Calculated properties

According to PBEsol on HSE06 bands + spin-orbit coupling, AlAsSiS [P3m1] has an electron mobility at 300 K (mean over directions) of 58.82 cm²/(V s), an electron mobility at 300 K (in the basal plane) of 52.23 cm²/(V s), an electron mobility at 300 K (along c) of 72.01 cm²/(V s), a hole mobility at 300 K (mean over directions) of 93.11 cm²/(V s) and a hole mobility at 300 K (in the basal plane) of 24.11 cm²/(V s).

At the PBEsol on HSE06 bands + spin-orbit coupling level, Ga₂PAs [P3m1] (+0.5% equibiaxial strain in (0001)) shows an electron mobility at 300 K (mean over directions) of 1263 cm²/(V s), an electron mobility at 300 K (in the strained plane, on average) of 1715 cm²/(V s), an electron mobility at 300 K (normal to the strained plane) of 357.4 cm²/(V s), a hole mobility at 300 K (mean over directions) of 504.4 cm²/(V s), a hole mobility at 300 K (in the strained plane, on average) of 653.4 cm²/(V s) and a hole mobility at 300 K (normal to the strained plane) of 206.5 cm²/(V s). Experimentally, GaP0.5As0.5 (alloy, F-43m) has an electron mobility of 250 cm²/(V s) (single crystal, film, 1.5e+17 carriers per cm³, 300 K, epitaxial, n-type, Se, Te or Sn doped).

At the PBEsol on HSE06 bands + spin-orbit coupling level, GaAlBAs₃ [P3m1] shows an electron mobility at 300 K (mean over directions) of 1392 cm²/(V s), an electron mobility at 300 K (in the basal plane) of 1861 cm²/(V s), an electron mobility at 300 K (along c) of 453.5 cm²/(V s), an electron mobility at 300 K (in the strained plane, on average) of 1861 cm²/(V s), an electron mobility at 300 K (normal to the strained plane) of 453.5 cm²/(V s) and a hole mobility at 300 K (mean over directions) of 771.2 cm²/(V s).

At the PBEsol on HSE06 bands + spin-orbit coupling level, InGa₃N₄ [P4̄m2] shows an electron mobility at 300 K (mean over directions) of 1847 cm²/(V s), an electron mobility at 300 K (in the basal plane) of 1815 cm²/(V s), an electron mobility at 300 K (along c) of 1912 cm²/(V s), an electron mobility at 300 K (along the stress) of 1815 cm²/(V s), an electron mobility at 300 K (across the stress, on average) of 1864 cm²/(V s) and a hole mobility at 300 K (mean over directions) of 71.57 cm²/(V s).